First-principles data

CsK2NbO4 (space group I-42m) / r2SCAN meta-GGA / number of electrons in occupied 2p states per O atom: 5.0 / VBM-referenced center of mass of the occupied O 2p partial DOS: -0.95 eV
Mg2AgAu5 (space group I4/mmm) / HSE06 hybrid DFT / calculated band gap: 0.00 eV
monoclinic B4C(010) covered by tetragonal TaP(101) / r²SCAN+rVV10 (remark: this method failed a lab check: work of separation) / work of separation W_sep: 3.30 J/m²
Ru6Al5Ge (space group Cmmm) / r2SCAN meta-GGA / shear modulus: 120 GPa / Young modulus: 306 GPa / Poisson's ratio: 0.28 / crystallographic density Dx: 8.49 g cm⁻³ / bulk modulus under hydrostatic loading: 227 GPa / universal anisotropy: 0.07
KNO3 (potassium nitrate) (space group R3m), biaxial ε∥ = -0.5%, (10-10) plane / r2SCAN meta-GGA / E_strain: 0.241 meV per atom / mean in-plane normal stress in the tension-positive convention: -0.153 GPa
TiFe2Rh (space group F-43m) / r2SCAN meta-GGA / m(Ti): -0.54 μ_B / m(Rh): 0.57 μ_B
Sr2PbSnO (space group P4/mmm) / r2SCAN meta-GGA / enthalpy of formation: -1.32 eV atom⁻¹
PbCu2GeS4 (space group I-42m) / r2SCAN meta-GGA / modulus of the sulfur nuclear quadrupole coupling e²Qq/h: 19.7 MHz / highest NQR transition frequency for S: 10.0 MHz